Within DFT-LDA, Cu2InBTe2Se2 in P1 is found to have a cell volume V (Z = 1) of 178.0 Å³.
Y(O2)(OH)·3H2O in P21/m was studied in r2SCAN+rVV10, where its cell volume V (28 atoms) equals 249.5 Å³.
Within r2SCAN meta-GGA, TmCrGe (thulium chromium germanide) in Cmcm is found to have a cell volume V of 232.4 Å³ and a number of atoms in the cell of 12.
ZrMoSe2Te2 in Cm was studied in PBE+D3(BJ), where its cell volume V equals 286.2 Å³, its number of formula units Z equals 2 and its volume per atom equals 23.85 Å³.
KAlSi (potassium aluminum silicide) in F-43m was studied in DFT (PBEsol), where its cell volume V equals 295.9 Å³ and its number of atoms in the cell equals 12.
Within DFT (PBE), MnFeCo6 intermetallic in Fm-3m is found to have a cell volume V (Z = 4) of 355.8 Å³ and a volume per atom of 11.12 Å³.
Within r2SCAN meta-GGA, Hf2ZrSiO8 in I-42m is found to have a cell volume V of 255.1 Å³ and a number of atoms in the cell of 24.
In3Ga5Se5S3 in P3m1 was studied in DFT-LDA, where its cell volume V equals 382.6 Å³ and its number of formula units Z equals 1.
Within r2SCAN meta-GGA, Zr6MoIn5 in P2/m is found to have a cell volume V (12 atoms) of 256.6 Å³ and a volume per atom of 21.38 Å³.
ZrTa2Fe3 in P4/mmm was studied in OFR2, where its cell volume V (Z = 1) equals 87.27 Å³.
HfZrMnFe intermetallic in F-43m was studied in r2SCAN meta-GGA, where its cell volume V equals 280.3 Å³ and its number of atoms in the cell equals 16.
Within DFT (PBE), VIrSi (vanadium iridium silicide) in P-62m is found to have a cell volume V (9 atoms) of 126.5 Å³.
YCuOS in R-3m was studied in MACE-MPA-0 (machine-learned potential), where its cell volume V (hexagonal axes, 24 atoms) equals 380.5 Å³.
Within r2SCAN meta-GGA, calcium metagermanate perovskite in Pnma is found to have a cell volume V of 207.2 Å³ and a number of formula units Z of 4.
Within r2SCAN meta-GGA, Mg2Cd2ZnTe5 in I-4m2 is found to have a cell volume V (20 atoms) of 666.1 Å³.
NdNi2Si2 (neodymium nickel silicide) in I4/mmm was studied in r2SCAN meta-GGA, where its cell volume V (10 atoms) equals 156.1 Å³.